Calculated properties

When RbKVCl$_{6}$ [C2, monoclinic] is calculated with r2SCAN+U+rVV10, the effective density of valence states at 300 K is 1.3e+20 per cm³, the distance to the next valence band of its spin is 0.38 eV and the distance to the valence top of the other spin is 0.48 eV.
We ran r2SCAN+rVV10 on alpha-Ce(SO$_{4}$)$_{2}$·4H$_{2}$O and found that its effective density of valence states at 300 K is 1.6e+21 per cm³ and its distance to the next valence band is 0.00 eV.
We ran r2SCAN+U on Mn3O4F2 [P1] and found that its effective density of valence states at 300 K is 2.7e+20 per cm³, its distance to the next valence band of its spin is 0.24 eV and its distance to the valence top of the other spin is 0.51 eV.
We ran r2SCAN+rVV10 on CaIrF$_{6}$ [C2/m, monoclinic] and found that its effective density of valence states at 300 K is 2.4e+21 per cm³ and its distance to the next valence band of its spin is 0.17 eV.
When C$_{28}$H$_{40}$Cl$_{4}$N$_{2}$Nb [P1, triclinic] is calculated with r2SCAN+rVV10, the effective density of valence states at 300 K is 4.2e+20 per cm³, the distance to the next valence band of its spin is 0.69 eV and the distance to the valence top of the other spin is 0.74 eV.
When MnPd$_{2}$O$_{6}$ [P-31m, trigonal] is calculated with r2SCAN+rVV10, the effective density of valence states at 300 K is 3.8e+20 per cm³, the distance to the next valence band of its spin is 0.53 eV and the distance to the valence top of the other spin is 0.45 eV.
We ran DFT-r2SCAN on Na$_{5}$MnS$_{4}$ [Pmmn, orthorhombic] and found that its effective density of valence states at 300 K is 1e+20 per cm³, its distance to the next valence band of its spin is 0.00 eV and its distance to the valence top of the other spin is 0.94 eV.
When Mg$_{2}$Mn$_{3}$O$_{8}$ [Pmn2$_{1}$, orthorhombic] is calculated with r2SCAN+U, the effective density of valence states at 300 K is 9.7e+20 per cm³, the distance to the next valence band of its spin is 0.00 eV and the distance to the valence top of the other spin is 0.21 eV.
We ran DFT-r2SCAN on Ac3CmZr4O14 [R-3m] and found that its effective density of valence states at 300 K is 7.8e+20 per cm³, its distance to the next valence band of its spin is 0.33 eV and its distance to the valence top of the other spin is 0.71 eV.
When MnPo$_{2}$O$_{6}$ [P2$_{1}$/c, monoclinic] is calculated with r2SCAN+U, the effective density of valence states at 300 K is 1.1e+20 per cm³, the distance to the next valence band of its spin is 0.00 eV and the distance to the valence top of the other spin is 0.24 eV.
When Ba$_{3}$NbO$_{6}$ [P1, triclinic] is calculated with DFT-r2SCAN, the effective density of valence states at 300 K is 3.2e+20 per cm³, the distance to the next valence band of its spin is 0.05 eV and the distance to the valence top of the other spin is 0.08 eV.
We ran r2SCAN+U on CsTiVF$_{6}$ [Imma, orthorhombic] and found that its effective density of valence states at 300 K is 2.2e+20 per cm³ and its distance to the next valence band of its spin is 0.18 eV.
We ran r2SCAN+U on SrBe2MnF8 [C2/m] and found that its effective density of valence states at 300 K is 1.7e+21 per cm³, its distance to the next valence band of its spin is 0.39 eV and its distance to the valence top of the other spin is 2.59 eV.
We ran DFT-r2SCAN on BaCuPuS$_{3}$ [Cmcm, orthorhombic] and found that its effective density of valence states at 300 K is 2.1e+19 per cm³, its distance to the next valence band of its spin is 0.19 eV and its distance to the valence top of the other spin is 1.16 eV.
When Zn$_{3}$Al$_{2}$Cr$_{12}$Se$_{24}$ [I-4m2, tetragonal] is calculated with DFT-r2SCAN, the effective density of valence states at 300 K is 3.6e+20 per cm³, the distance to the next valence band of its spin is 0.00 eV and the distance to the valence top of the other spin is 0.15 eV.
When CaInNpCl6 [P-31c] is calculated with r2SCAN+rVV10, the effective density of valence states at 300 K is 1.6e+21 per cm³, the distance to the next valence band of its spin is 0.00 eV and the distance to the valence top of the other spin is 0.95 eV.
We ran DFT-r2SCAN on Nd$_{3}$IrO$_{7}$ [P2$_{1}$/c, monoclinic] and found that its effective density of valence states at 300 K is 5.3e+20 per cm³, its distance to the next valence band of its spin is 0.00 eV and its distance to the valence top of the other spin is 0.00 eV.
We ran r2SCAN+U on kosmochlor (NaCrSi$_{2}$O$_{6}$) and found that its effective density of valence states at 300 K is 2.4e+20 per cm³, its distance to the next valence band of its spin is 0.00 eV and its distance to the valence top of the other spin is 1.06 eV.